| Formula | Space group | Theory | Result |
|---|---|---|---|
| Fe2NiPtN | P4/mmm | r²SCAN | saturation magnetisation μ_0M_s 1.38 T; Fermi-level spin polarization -64 % |
| monoclinic K3Ce2TiSe6 | C2/m | r2SCAN+rVV10 | saturation magnetisation μ_0M_s 0.10 T |
| rhombohedral CdSc3(BO3)4 | R32 | r²SCAN | saturation magnetisation μ_0M_s 0.054 T; Fermi-level spin polarization -99 % |
| orthorhombic ordered Ba2.5Sr0.5Ag | Immm | r²SCAN | saturation magnetisation μ_0M_s 0.001 T |